HSE06 predicts that the Zn-vacancy pair (ZnGa–VP) in 3C-gallium phosphide (remark: v_P can rearrange into a lower defect) has a complex binding energy (Zn$_\text{Ga}^{-1}$ + V$_\text{P}^{+3}$ -> (Zn$_\text{Ga}$–V$_\text{P}$)$^{+2}$, positive if bound) of 1.44 eV, a complex binding energy (Zn$_\text{Ga}^{-1}$ + V$_\text{P}^{+1}$ -> (Zn$_\text{Ga}$–V$_\text{P}$)$^{0}$, positive if bound) of 0.86 eV, a complex binding energy (Zn$_\text{Ga}^{-1}$ + V$_\text{P}^{0}$ -> (Zn$_\text{Ga}$–V$_\text{P}$)$^{-1}$, positive if bound) of 0.63 eV and a complex binding energy (Zn$_\text{Ga}^{-1}$ + V$_\text{P}^{-1}$ -> (Zn$_\text{Ga}$–V$_\text{P}$)$^{-2}$, positive if bound) of -0.08 eV.

r2SCAN with spin–orbit coupling predicts that C12H16FeN6O2S2 [P-1] has a VB spin splitting of 0.00 meV, a valence-band spin-splitting constant of 0.00 eV Å, a conduction-band spin splitting of 0.00 meV and a CB spin-splitting coefficient α of 0.00 eV Å.

r2SCAN with spin–orbit coupling predicts that hole carriers in ZnSnO$_2$ [C2/m, #12] has a thermopower at 900 K for a doping level of 1e+18 cm⁻³ of 824 uV/K, a thermopower at 900 K for a doping level of 1e+19 cm⁻³ of 625 uV/K, a thermopower at 900 K for a doping level of 1e+20 cm⁻³ of 427 uV/K and a thermopower at 900 K for a doping level of 1e+21 cm⁻³ of 233 uV/K.

r2SCAN+rVV10 gives Ba$_2$SrBi$_2$ [P4/mbm, #127] a Ba-5d N(E$_F$) per eV per Ba atom of 0.041, a Sr-4d N(E$_F$) per eV per Sr atom of 0.095, a Bi-6s N(E$_F$) per eV per Bi atom of 0.001 and a Bi-6p N(E$_F$) per eV per Bi atom of 0.091.

r2SCAN+rVV10 gives HfTe5 [Cmcm] an energy barrier for interlayer sliding of 3.43 meV/Å² and a barrier height for layer gliding (at the higher-barrier gap where there are two) of 3.43 meV/Å².

r2SCAN predicts that Ca$_2$ThSi$_8$O$_{20}$ [I422, #97] has a vibrational free energy at 50 K of 93 meV atom⁻¹, a vibrational free energy at 100 K of 91 meV atom⁻¹, a vibrational free energy at 200 K of 84 meV atom⁻¹, a vibrational free energy at 298 K of 70 meV atom⁻¹, a vibrational free energy at 600 K of -3 meV atom⁻¹ and a vibrational free energy at 1000 K of -151 meV atom⁻¹.

MS-PBEl predicts that MnRuP$_4$ [P2/m, #10] has a net magnetic moment μ of 0.17 μB/atom.

r2SCAN predicts that Sr$_2$PtZn$_2$ [C2/m, #12] has a bulk modulus K of 41 GPa.

r2SCAN predicts that K$_3$Cd$_2$OsO$_6$ [C2/m, #12] has an electron band mass of 1.70 m0.

r2SCAN gives CuAuSb [P4/nmm, #129] a real permittivity ε′ at 633 nm of -15 and an imaginary relative permittivity (2nk) at 633 nm of 29.

Meep, on r2SCAN+rVV10 predicts that hexagonal close-packed zinc has a wire grid polarizer contrast ratio at 365 nm of 32.1 dB and a transmission of the wire grid at 365 nm of 85 %.

a dielectric-dependent hybrid with spin–orbit coupling gives a β-(Al$_{0.75}$In$_{0.25}$)$_2$O$_3$/β-Al$_{0.75}$In$_{0.25}$GaO$_3$ heterostructure, strained to β-Ga$_2$O$_3$ (010) a conduction-band edge of the second layer above that of the first layer of -0.275 eV, a calculated E$_g$(first layer) of 6.079 eV and a calculated E$_g$(second layer) of 5.541 eV.

r2SCAN gives SrMg$_4$Cu [Pmma, #51] an average Bader charge of Sr of 1.22 e, an average Bader charge of Mg of 0.66 e and an average Bader charge of Cu of -3.85 e.

r2SCAN predicts that the (110) surface of MgW2O6 [P42/mnm] has a surface energy σ of 0.80 J/m^2.

r2SCAN with HSE06 band edges predicts that substitutional N on the S site (NS) in AgScS$_2$ [P$\bar{3}$m1, #164] (in the growth that favours it most) has a defect formation energy with E$_F$ halfway between the VBM and CBM of 2.39 eV.

r2SCAN+U+rVV10 predicts that MoLi₂RbBr₈ [P1̄, No. 2] has a calculated band gap of the insulating spin channel of 2.06 eV.

HSE06 predicts that Li on Cd's site in Cd2(SO4)(OH)2 [C2/c] (remark: further charges may be stable) has a (0/-1) charge transition level above the VBM of 0.70 eV and a (0/-1) charge transition level below the CBM of 3.87 eV.

r2SCAN+rVV10 predicts that RbAu4TlP2 [I-4] has a hole effective mass in the ab plane of 1.3 m0 and a hole mass parallel to the c-axis of 1.0 m0.

r2SCAN predicts that Ca$_3$UNp$_2$N$_6$ [C2/m, #12] has a volume per atom of 15.3 Å3/atom.

r2SCAN gives PdPt$_2$Zn [P2$_1$/m, #11] a Pd-4d N(E$_F$) per eV per Pd atom of 0.64, a Pt-5d N(E$_F$) per eV per Pt atom of 0.95 and a Zn-3d N(E$_F$) per eV per Zn atom of 0.013.

r2SCAN with spin–orbit coupling gives electrons in TaIrSi [Pnma] (remark: The undoped crystal's own electrons and holes change the coefficient by 10 μV/K or more up to 10²¹ per cm³ at 300 K, up to 10²¹ at 600 K and up to 10²¹ at 900 K, and the second set's often at heavier doping and lower temperature too. Those values hang on the overlap, and on giving electrons and holes the same relaxation time. HSE06 gives these bands no gap) a thermopower at 900 K for a doping level of 1e+18 cm⁻³ of -5 uV/K, a thermopower at 900 K for a doping level of 1e+19 cm⁻³ of -5 uV/K, a thermopower at 900 K for a doping level of 1e+20 cm⁻³ of -6 uV/K and a thermopower at 900 K for a doping level of 1e+21 cm⁻³ of -12 uV/K.

HSE06+D3 predicts that BaZnF4 [Cmc21] has an effective isotropic shear modulus μ of 27.3 GPa, a tensile modulus (isotropic) of 71.6 GPa, an isotropic Poisson ratio ν of 0.310, a single-crystal elastic constant C11 of 142 GPa, a single-crystal elastic constant C12 of 45.3 GPa and a single-crystal elastic constant C13 of 68.5 GPa.

r2SCAN gives Sc$_2$SiS [Cmcm, #63] a shear modulus of elasticity of 70.8 GPa, a Young's modulus E of 173 GPa, a Poisson ratio of 0.22, a ρ$_{calc}$ of 3.48 g cm⁻³, an inverse volume compressibility of 104 GPa and a universal anisotropy index (5G_V/G$_R$ + K$_V$/K$_R$ − 6) of 0.56.

HSE06 predicts that Zr$_3$Ti$_6$CN$_2$ [C2/m, #12] has a DOS near E$_F$ (about ±0.4 eV) of 0.467 states/eV per atom.

r2SCAN+rVV10 with HSE06 band edges gives SrCN$_2$ (01$\bar{1}$2) (R$\bar{3}$m) on ZnAl$_2$S$_4$ (110) (Fd$\bar{3}$m) a valence-band edge of the film above that of the substrate of 0.93 eV and a conduction-band edge of the film above that of the substrate of 1.93 eV.

HSE06 predicts that Nb$_2$GaN [P6$_3$/mmc, #194] has a DOS near E$_F$ (about ±0.4 eV) of 0.366 states/eV per atom.

r2SCAN predicts that tantala [Pmmn, #59] (at 600 K) has an a-axis κ$_{ph}$ within one 100 nm crystallite of 4.2 W m-1 K-1, a phonon thermal conductivity in the b direction inside one 100 nm grain of 2.5 W m-1 K-1 and a lattice contribution to the thermal conductivity along c within one grain of size 100 nm of 8.0 W m-1 K-1.

r2SCAN predicts that ordered Ta$_{0.5}$Nb$_{1.5}$Ru [Cmmm, #65] has an absorption cross section per unit volume of a small sphere in water from 400 to 700 nm of 9.2 μm²/μm³ and an absorption cross section per unit volume of a small sphere in water from 700 to 1350 nm of 2.7 μm²/μm³.

r2SCAN with spin–orbit coupling gives electrons in InAsS3 [Cmc21] (remark: The undoped crystal's own electrons and holes change the coefficient by 10 μV/K or more up to 10¹⁸ per cm³ at 900 K, and the second set's often at heavier doping and lower temperature too. Those values hang on the gap, and on giving electrons and holes the same relaxation time. r2SCAN usually makes a gap too narrow. HSE06 gives these bands a gap of 1.48 eV) a max. power factor/τ (T = 300 K) of 6.6 ×10¹⁰ W/(m K² s), a max. power factor/τ (T = 600 K) of 21 ×10¹⁰ W/(m K² s) and a max. power factor/τ (T = 900 K) of 43 ×10¹⁰ W/(m K² s).

HSE06 gives F on O's site next to a vacancy of O in Si2N2O [Cmc21] a metastable (+3/+2) charge transition level above the VBM of 1.24 eV, a metastable (+3/+2) charge transition level below the CBM of 5.37 eV, a metastable (+2/+1) charge transition level above the VBM of 0.50 eV, a metastable (+2/+1) charge transition level below the CBM of 6.10 eV, a metastable (+1/0) charge transition level above the VBM of 4.78 eV and a metastable (+1/0) charge transition level below the CBM of 1.83 eV.

r2SCAN+rVV10 gives Y$_6$BiSb$_5$ [C2/m, #12] a total DOS at the Fermi energy calculated with SOC of 0.13 per eV per atom.

r2SCAN+U predicts that a NaCr$_2$OF$_5$(100) slab [Pmc2$_1$, #26] has a surface energy σ of 0.87 J/m^2.